Calculated properties

crystal & space group & case & theory & change in total magnetic moment [Bohr magnetons] \\
\hline
SnHfS3 & Pnma & neutral Hf monovacancy (V_Hf), Hf-rich & r2SCAN+rVV10 & 0.0 \\